Computed values

At the r2SCAN+rVV10 level, amorphous Ge44Te32Se24 (remark: a learned potential made the glass) shows a mass density ρ_m of 5.144 g cm⁻³, an elastic modulus of 25.911 GPa, an average coordination number Z of 2.867, an average bond distance of 2.606 Å and a formation energy relative to the pure elements of -0.031 eV atom⁻¹.